First-principles data

PET-MAD-S 1.6+D3(BJ) (machine-learned potential) predicts that triclinic NaAlP2SeS5 (space group P1) has a unit-cell volume (10 atoms) of 212.5 Å³ and a volume per atom of 21.25 Å³.